Simulation summary

Formula; Space group; Case; Theory; Remark; Result
ErNaS2; #166; chlorine at the sulfur position, at the allowed chemical potentials that minimize its formation energy; r²SCAN with HSE06 band edges; further charges may be stable; defect formation energy at mid-gap -0.62 eV
Fm-3m Pt(111) on Pm-3m CsAu(110); -; -; r²SCAN+rVV10 with HSE06 band edges; this method failed a lab check: a barrier's change between two metals on one substrate; "n-type Schottky barrier height 0.336 eV; p-type Schottky barrier height 0.734 eV"
Fd-3m YNi2(110) on F-43m GaAs(110); -; -; r²SCAN+rVV10; -; "minimum atom–atom distance between film and substrate 2.26 Å; dipole potential step across the interface -0.60 eV"
KMgRhH6; F-43m; -; DFT-r2SCAN; doubtful: two programs disagree under PBEsol; direction-averaged hole mass m_h (harmonic mean) 2.326 m_0
BaSr3Bi4O12; P1; holes; HSE06 with spin–orbit coupling; -; "thermoelectric power at 900 K and a carrier density of 1e+18 cm⁻³ 527 uV/K; thermoelectric power at 900 K and a carrier density of 1e+19 cm⁻³ 536 uV/K; thermoelectric power at 900 K and a carrier density of 1e+20 cm⁻³ 341 uV/K; thermoelectric power at 900 K and a carrier density of 1e+21 cm⁻³ 146 uV/K"
TcCuAl2; P4/mmm; -; DFT-r2SCAN; -; formation energy -0.4 eV/atom
Li2Pt8Cu5; P2/m; (001) surface; DFT-r2SCAN; -; work function Φ 5.7 eV
Br6I2PdTl; #1; -; r²SCAN+rVV10; -; "energy above the convex hull 97 meV/atom; cohesive energy 2.15 eV/atom; crystallographic density D_x 4.83 g/cm3; ΔE_f with SOC -0.274 eV/atom"
InAg6Al; P4/mmm; -; DFT-HSE06; -; N(E) within ~0.2 eV of E_F 0.218 states/eV per atom
Sr2Ag3Ga4Al; P-4m2; -; DFT-r2SCAN; -; "real part of the dielectric function at 633 nm -7.9; ε″(633 nm) 15"
Ag3Sb on AlGaN2(0001); -; -; r²SCAN with HSE06 band edges; this method failed its lab check; "n-type Schottky barrier height 1.35 eV; p-type Schottky barrier height 2.84 eV"
V4Mo3Sn; P4/mmm; -; DFT-r2SCAN; -; "vanadium 3d density of states at the Fermi energy per eV per vanadium atom 0.67; molybdenum 4d density of states at the Fermi energy per eV per molybdenum atom 0.26; tin 5s density of states at the Fermi energy per eV per tin atom 0.022; tin 5p density of states at the Fermi energy per eV per tin atom 0.17"
PdSb2Th6; #189; -; r²SCAN+rVV10; -; "EFG V_zz (Pd) 10.6 ×10²¹ V/m²; η of the EFG at Pd 0.00; magnitude of C_Q(Pd) 169 MHz; Pd NQR frequency ν_NQR (highest line) 50.6 MHz; EFG V_zz (Sb) -1.82 ×10²¹ V/m²; η of the EFG at Sb 0.00"
CGaMo2 MAX phase; #194; -1% uniaxial deformation along [1-100]; LAK; -; N(E) within ~0.2 eV of E_F 0.508 states/eV per atom
lutetium dititanate; #12; -1.5% uniaxial deformation along [001]; PET-OMat-S (machine-learned potential); -; "E(ε) − E(0) 1.272 meV/atom; applied uniaxial stress (σ > 0 for tension) -1.862 GPa"
Ti8FeAu3; P4/mmm; -; DFT-r2SCAN; -; EFG V_zz (Fe) 0.04 ×10²¹ V/m²
C16H12N2O; #1; -; r²SCAN+rVV10; -; "density of states effective mass for electrons 9.8 m_0; conduction band effective density of states N_c at 300 K 7.7e+20 cm^-3; CB1–CB2 separation 0.06 eV; hole effective mass m_p* 33 m_0; valence-band density-of-states effective mass 12 m_0; 300 K effective density of valence-band states N_V 1.1e+21 cm^-3"
LaAu6; C2/c; -; DFT-r2SCAN; -; "EFG V_zz (La) 6.55 ×10²¹ V/m²; η of the EFG at La 0.17; magnitude of C_Q(La) 32.6 MHz; La NQR frequency ν_NQR (highest line) 6.97 MHz"
AuNa2Sb; #63; calcium at the sodium position, at the allowed chemical potentials that minimize its formation energy; r²SCAN+rVV10 with HSE06 band edges; further charges may be stable; defect formation energy at mid-gap 0.08 eV
Cu4NaO12Te2Tl3; #12; calculated at 300 K; DFT-r2SCAN; -; "force from third-order IFCs as % of that from second-order IFCs at classical thermal displacements 16; percent 4-phonon contribution to τ⁻¹ of heat-carrying phonons 22; 100 × κ_C/(κ_P + κ_C) 42"
IrMnRhW; #119; -; DFT-r2SCAN; not the ground state; wavenumber of the lowest-lying optical phonon at the Brillouin zone centre (negative if imaginary) 135.2 1/cm
Ba2GeO4; P21/c; Sb on Ge's site; r²SCAN with HSE06 band edges; -; "no-phonon line energy for hole trapping by the defect in charge state -1 3.24 eV; lattice relaxation energy for hole capture by the -1 charge state 1.83 eV; peak photon energy emitted if hole capture by the -1 charge state is radiative 1.41 eV; emission FWHM at 300 K for hole capture in charge state -1 0.75 eV"
Ag2Ge2Sm; #139; -; DFT-r2SCAN; -; worst-axis ρ_0λ 24.6 ×10⁻¹⁶ Ω m²
As4BaFe4Na; #65; -; DFT-r2SCAN; -; worst-axis ρ_0λ 81.4 ×10⁻¹⁶ Ω m²